tetragonal BiGaRuO6 [P4_2nm], at 600 K; r2SCAN meta-GGA; lattice thermal conductivity within one 100 nm grain (a): 3.6 W/(m K); lattice thermal conductivity within one 100 nm grain (b): 3.6 W/(m K); lattice thermal conductivity within one 100 nm grain (c): 3.9 W/(m K)
rhombohedral Cd2MnNpO6 [R-3]; r²SCAN+U; volume: 13.1 Å³ per atom
monoclinic Ir2Ga5 [C2/c]; r2SCAN meta-GGA; resistivity times mean free path along worst axis: 62.4 ×10⁻¹⁶ Ω m²
Tb2BiO2 [I4/mmm], (001) surface, ending in half a plane of Bi over Tb; r2SCAN meta-GGA; work function: 5.35 eV
tetragonal Be4PoSe3 [I-42m]; r²SCAN+rVV10; shear modulus: 50 GPa; Young's modulus: 122 GPa
stannite Cu2ZnGeS4 [I-42m]; HSE06 hybrid DFT; onset of strong absorption (10 per μm): 3.000 eV; reflectance at 589 nm: 20.96 %; refractive index at 589 nm: 2.687; extinction coefficient at 589 nm: 0.077; refractive index at 193 nm: 2.501; extinction coefficient at 193 nm: 1.324 [measured: Cu2ZnGeS4 (phase not stated): refractive index = 2.65 (at 886 nm, at photon energy 1.4 eV)]
monoclinic Ga2S3 [Cc], at 600 K; r2SCAN meta-GGA; median free path (heat carriers): 43 nm; median speed (heat carriers): 2.5 km/s; median lifetime (heat carriers): 15 ps
monoclinic HfGe2 (hafnium digermanide) [C2/c], tin incorporated on the germanium sublattice (SnGe) (8-fold site), 1 in 20; HSE06 hybrid DFT; density of states within about 0.4 eV of the Fermi level: 0.237 states/eV per atom
triclinic Lu4Zr3O12 [P1], hafnium incorporated on the lutetium sublattice (HfLu), site 1a at 0 0 0, in the growth that favours it most; r²SCAN with HSE06 band edges (remark: further charges may be stable); formation energy with Fermi level at valence band top (charge +1): -4.60 eV; formation energy with Fermi level at valence band top (charge -1): 5.61 eV
tetragonal AgCuIn2Se4 [I-4]; HSE06 hybrid DFT; volume: 26.5 Å³ per atom
rhombohedral Sr3RuO6 [R-3]; r²SCAN+U; shear modulus: 34 GPa; Young's modulus: 92 GPa
CeAgAsO [P4/nmm]; r2SCAN meta-GGA; absorption of a small sphere in water (400 to 700 nm): 23 μm²/μm³; absorption of a small sphere in water (700 to 1350 nm): 5.8 μm²/μm³
NbSiTe [P4/nmm]; r²SCAN+rVV10; bulk modulus: 60 GPa
orthorhombic Mo3PtB3 [Cmcm]; r2SCAN meta-GGA; interband ε2 (0.5 eV): 60; interband ε2 (0.75 eV): 67; interband ε2 (1 eV): 50; interband ε2 (1.25 eV): 42; interband ε2 (1.5 eV): 39; interband ε2 (2 eV): 31
tetragonal Zr3Pd4Bi2Sb2 [I-42m], n-type carriers; HSE06 + spin-orbit coupling; Seebeck coefficient at 900 K (doping 1e+18 per cm³): -158 μV/K; Seebeck coefficient at 900 K (doping 1e+19 per cm³): -358 μV/K; Seebeck coefficient at 900 K (doping 1e+20 per cm³): -242 μV/K; Seebeck coefficient at 900 K (doping 1e+21 per cm³): -128 μV/K
Ti5RhSb2 [I4/mcm], (110) surface, ending in 2 Ti over Sb and, on the other side, ending in Ti2Sb2 over 2 Ti; r2SCAN meta-GGA; mean surface energy: 1.44 J/m²; mean tensile surface stress averaged over directions: 0.7 N/m